Computed values

DFT (r2SCAN) gives orthorhombic La-Pd-Be compound LaPd2Be (space group Cmcm) a calculated density of 8.24 g/cm3, an atomisation energy per atom of 4.63 eV atom⁻¹ and a DOS at the Fermi level of 0.47 per eV per atom.

DFT (r2SCAN) gives tetragonal strontium nickel iron oxide Sr3NiFeO7 (space group I4mm) a calculated density of 5.62 g/cm3, a signed distance to the hull of all other phases (positive above) of 41 meV/atom, an atomisation energy per atom of 5.13 eV atom⁻¹ and a DOS at the Fermi level of 0.09 per eV per atom.

DFT (PBE) predicts that fluorite-type copper dialuminide has a calculated density of 4.03 g/cm3, a signed distance to the hull of all other phases (positive above) of -39 meV/atom, an atomisation energy per atom of 3.65 eV atom⁻¹ and a DOS at the Fermi level of 0.29 per eV per atom. When CuAl2 (θ, I4/mcm) is measured, the density is 4.36 g/cm³.

DFT (PBEsol) predicts that tetragonal Cd2HgS2Se (space group I-4m2) has a calculated density of 6.016 g/cm3, an avg. NN distance rNN of 2.553 angstrom, a lattice parameter a of 4.205 angstrom, a cell length c of 17.75 angstrom and a mean bond length between the Hg site and its 4 nearest neighbours of 2.555 angstrom.

DFT (r2SCAN) predicts that tetragonal Hf-Cu-Al compound Hf2CuAl5 (space group P4/mmm) has a calculated density of 7.09 g/cm3, a signed distance to the hull of all other phases (positive above) of 27 meV/atom, an atomisation energy per atom of 4.75 eV atom⁻¹ and a DOS at the Fermi level of 0.27 per eV per atom.

DFT (r2SCAN) gives CdGeN2 (space group I-42d) a calculated density of 6.78 g/cm3 and an atomisation energy per atom of 3.73 eV atom⁻¹.

DFT (r2SCAN) gives TiFeCo4Ge2 (space group P4/mmm) a calculated density of 8.44 g/cm3, a signed distance to the hull of all other phases (positive above) of 12 meV/atom, an atomisation energy per atom of 4.84 eV atom⁻¹ and a DOS at the Fermi level of 0.14 per eV per atom.

DFT (r2SCAN) predicts that tetragonal Li-Sc compound Li5Sc3 (space group P4/mmm) has a calculated density of 1.58 g/cm3, an atomisation energy per atom of 2.43 eV atom⁻¹ and a DOS at the Fermi level of 0.414 per eV per atom.

DFT (r2SCAN) gives orthorhombic La-Pd-Ga compound LaPdGa2 (space group Cmcm) a calculated density of 7.88 g/cm3, a signed distance to the hull of all other phases (positive above) of 51 meV/atom, an atomisation energy per atom of 4.23 eV atom⁻¹ and a DOS at the Fermi level of 0.63 per eV per atom.

r²SCAN+rVV10 gives Ca[B(OH)4]2·2H2O (space group P2/c) a calculated density of 2.00 g/cm3, a signed distance to the hull of all other phases (positive above) of 3 meV/atom and an atomisation energy per atom of 4.47 eV atom⁻¹. Experiment gives it a density of 1.88 g/cm³ (hexahydroborite).

DFT (r2SCAN) predicts that tetragonal titanium copper germanide Ti4CuGe (space group I422) has a calculated density of 5.68 g/cm3, an atomisation energy per atom of 4.73 eV atom⁻¹ and a DOS at the Fermi level of 0.885 per eV per atom.

DFT (PBEsol) predicts that Ba2PdTe4 (space group Immm) has a calculated density of 5.93 g/cm3 and a DOS at the Fermi level of 0.22 per eV per atom.

DFT (PBEsol) predicts that PbPdF6 (space group R-3) has a calculated density of 6.84 g/cm3.

r²SCAN+rVV10 gives KMgHF2 (space group P-3m1) a calculated density of 2.73 g/cm3, a signed distance to the hull of all other phases (positive above) of 9 meV/atom and an atomisation energy per atom of 3.90 eV atom⁻¹.

r²SCAN+rVV10 gives hexagonal La-Pd-Al compound LaPd2Al3 (space group P6/mmm) a calculated density of 6.50 g/cm3, a signed distance to the hull of all other phases (positive above) of -50 meV/atom, an atomisation energy per atom of 4.93 eV atom⁻¹ and a DOS at the Fermi level of 0.42 per eV per atom.

DFT (r2SCAN) gives orthorhombic ordered Ta0.5Nb0.5B2 (space group Immm) a calculated density of 9.57 g/cm3, a signed distance to the hull of all other phases (positive above) of 29 meV/atom, an atomisation energy per atom of 7.25 eV atom⁻¹ and a DOS at the Fermi level of 0.32 per eV per atom.

r²SCAN+rVV10 gives Pd3As5Br21 (space group P-1) a calculated density of 4.38 g/cm3, a signed distance to the hull of all other phases (positive above) of 18 meV/atom and an atomisation energy per atom of 2.50 eV atom⁻¹.

r²SCAN+rVV10 predicts that cubic rubidium thallium bromide RbTlBr3 (space group Fm-3m) has a calculated density of 4.62 g/cm3, a signed distance to the hull of all other phases (positive above) of 60 meV/atom and an atomisation energy per atom of 2.73 eV atom⁻¹.

r²SCAN+U predicts that monoclinic sodium chromium oxide Na2CrO3 (space group C2/m) has a calculated density of 3.86 g/cm3.

DFT (r2SCAN) gives niobium germanium carbide MAX phase a calculated density of 7.82 g/cm3, a signed distance to the hull of all other phases (positive above) of -13 meV/atom, an atomisation energy per atom of 6.69 eV atom⁻¹ and a DOS at the Fermi level of 0.33 per eV per atom. Measurements on it find a density of 7.7 g/cm³ (theoretical density from lattice parameters).

r²SCAN+rVV10 gives antiperovskite Rb3AuO (space group Pm-3m) a calculated density of 4.82 g/cm3, a signed distance to the hull of all other phases (positive above) of 35 meV/atom and an atomisation energy per atom of 2.57 eV atom⁻¹.

DFT (r2SCAN) predicts that V14OsSb (space group C2/m) has a calculated density of 7.74 g/cm3, a signed distance to the hull of all other phases (positive above) of 38 meV/atom, an atomisation energy per atom of 4.90 eV atom⁻¹ and a DOS at the Fermi level of 1.15 per eV per atom.

DFT (r2SCAN) predicts that Heusler V3Al has a calculated density of 5.25 g/cm3, a signed distance to the hull of all other phases (positive above) of -99 meV/atom and an atomisation energy per atom of 4.68 eV atom⁻¹.

DFT (r2SCAN) gives orthorhombic strontium copper nickel nitride Sr2CuNiN2 (space group Pmmm) a calculated density of 5.32 g/cm3, a signed distance to the hull of all other phases (positive above) of 28 meV/atom and an atomisation energy per atom of 4.20 eV atom⁻¹.